[HSE06] PtAu₃ [C2/m, No. 12]: unit-cell volume (Z = 2) = 135.2 Å³
[r2SCAN] HfZr8Co2 [P-1]: volume of the unit cell (11 atoms) = 229.4 Å³